Computed values

| Crystal | Space group | Functional | Result | observed |
|---|---|---|---|---|
| SrMg2Zn2 | I4/mmm | r²SCAN | energy above the convex hull 0.0 meV/atom; cohesive energy 1.81 eV per atom; DOS at the Fermi level 0.54 per eV per atom; γ_band 6.40 mJ/(mol K²); crystallographic density D_x 3.70 g/cm3 | - |
| Mn2AuSe4 | Fd-3m | r²SCAN | energy above the convex hull 42 meV/atom; cohesive energy 3.41 eV per atom; DOS at the Fermi level 0.45 per eV per atom; γ_band 7.42 mJ/(mol K²); crystallographic density D_x 6.71 g/cm3; formation energy with SOC -0.551 eV per atom | - |
| Sc2Ti4Al3C3 | C2/c | r²SCAN | energy above the convex hull 17 meV/atom; cohesive energy 5.80 eV per atom; DOS at the Fermi level 0.38 per eV per atom; γ_band 10.6 mJ/(mol K²); crystallographic density D_x 3.74 g/cm3 | - |
| Co2Pt | Pnma | r²SCAN | energy above the convex hull 40 meV/atom; cohesive energy 5.13 eV per atom; DOS at the Fermi level 0.74 per eV per atom; γ_band 5.25 mJ/(mol K²); crystallographic density D_x 13.82 g/cm3; formation energy with SOC -0.077 eV per atom | - |
| Sc6IrAg5 | Cmmm | r²SCAN | energy above the convex hull 8 meV/atom; cohesive energy 4.22 eV per atom; DOS at the Fermi level 0.68 per eV per atom; γ_band 19.2 mJ/(mol K²); crystallographic density D_x 7.17 g/cm3; formation energy with SOC -0.420 eV per atom | - |
| TiGe2 (titanium digermanide) | P6222 | r²SCAN | energy above the convex hull 62 meV/atom; cohesive energy 4.53 eV per atom; DOS at the Fermi level 0.42 per eV per atom; γ_band 3.00 mJ/(mol K²); crystallographic density D_x 6.77 g/cm3 | TiGe2 (TiSi2 type, Fddd): density 6.69 g/cm³ (X-ray) |
| V2AuAl | P4/mmm | r²SCAN | energy above the convex hull 0.0 meV/atom; cohesive energy 4.46 eV per atom; DOS at the Fermi level 0.37 per eV per atom; γ_band 3.52 mJ/(mol K²); crystallographic density D_x 9.04 g/cm3; formation energy with SOC -0.394 eV per atom | - |
| Yb5Sn3 | P63/mcm | r²SCAN | energy above the convex hull 10 meV/atom; cohesive energy 3.23 eV per atom; DOS at the Fermi level 2.57 per eV per atom; γ_band 48.40 mJ/(mol K²); crystallographic density D_x 8.41 g/cm3; formation energy with SOC -0.761 eV per atom | - |
| GeS | Pmma | r2SCAN+rVV10 | energy above the convex hull 50 meV/atom; cohesive energy 3.82 eV per atom; DOS at the Fermi level 0.008 per eV per atom; γ_band 0.036 mJ/(mol K²); crystallographic density D_x 3.31 g/cm3 | GeS (Pnma): cohesive energy 715 kJ/mol (heats of formation); GeS (amorphous): density 3.31 g/cm³ (red-brown form, specific gravity) |
| Sr2ZnGe2 | C2/m | r²SCAN | energy above the convex hull 68 meV/atom; cohesive energy 3.16 eV per atom; DOS at the Fermi level 0.07 per eV per atom; γ_band 0.85 mJ/(mol K²); crystallographic density D_x 5.09 g/cm3 | - |
| Ti2Mo2Rh | I4/mmm | r²SCAN | energy above the convex hull 0.0 meV/atom; cohesive energy 5.71 eV per atom; DOS at the Fermi level 0.39 per eV per atom; γ_band 4.60 mJ/(mol K²); crystallographic density D_x 8.49 g/cm3 | - |
| CaAgAu3 | Cmcm | r²SCAN | energy above the convex hull 66 meV/atom; cohesive energy 3.48 eV per atom; DOS at the Fermi level 0.27 per eV per atom; γ_band 3.20 mJ/(mol K²); crystallographic density D_x 11.71 g/cm3; formation energy with SOC -0.432 eV per atom | - |
| Nb3Mo3SnSi | R3 | r²SCAN | energy above the convex hull 41 meV/atom; cohesive energy 5.79 eV per atom; DOS at the Fermi level 0.38 per eV per atom; γ_band 7.20 mJ/(mol K²); crystallographic density D_x 8.97 g/cm3; formation energy with SOC -0.272 eV per atom | - |
| Sc2ZrRu5Si2 | P4/mbm | r²SCAN | energy above the convex hull 23 meV/atom; cohesive energy 6.20 eV per atom; DOS at the Fermi level 0.65 per eV per atom; γ_band 15.3 mJ/(mol K²); crystallographic density D_x 7.89 g/cm3 | - |
| SrLa2MgN | P4/mmm | r2SCAN+rVV10 | energy above the convex hull 91 meV/atom; cohesive energy 4.01 eV per atom; DOS at the Fermi level 1.03 per eV per atom; γ_band 12.10 mJ/(mol K²); crystallographic density D_x 4.71 g/cm3 | - |
| Ag5In2Sn | I4/mmm | r²SCAN | energy above the convex hull 96 meV/atom; cohesive energy 2.75 eV per atom; DOS at the Fermi level 0.29 per eV per atom; γ_band 5.52 mJ/(mol K²); crystallographic density D_x 9.31 g/cm3; formation energy with SOC 0.049 eV per atom | - |